Computed values

Compound; Symmetry; experiment; Method; Result
monoclinic Tl5InI6; C2/m; -; r2SCAN+rVV10; "energy above hull 27 meV/atom; cohesive energy 2.59 eV/atom; density 6.28 g/cm³; formation energy with spin-orbit coupling -0.591 eV/atom"
monoclinic Cs2SnP2Se6; P2_1/c; Cs2SnP2Se6 (monoclinic): density 4.277 g/cm³ (100 K, calculated from X-ray cell); r2SCAN+rVV10; "energy above hull 0.0 meV/atom; cohesive energy 3.29 eV/atom; density 4.22 g/cm³; formation energy with spin-orbit coupling -0.716 eV/atom"
monoclinic K3Mn(AsO4)2; C2/m; -; r2SCAN+U; "energy above hull 15 meV/atom; density 3.65 g/cm³"
trigonal MgMoF6; P-31c; -; r2SCAN+U; "energy above hull 10 meV/atom; density 3.83 g/cm³"